LiAl7 [P4/mmm]; r²SCAN with the coupling to phonons; electronic heat capacity coefficient calculated with r2SCAN, after any correction for spin-orbit interaction 9.18 mJ/(mol K²)
La3Ga2 [I4/mmm], -1.5% biaxial strain in the (001) plane; WC; mean atomic volume 27.4 Å³/atom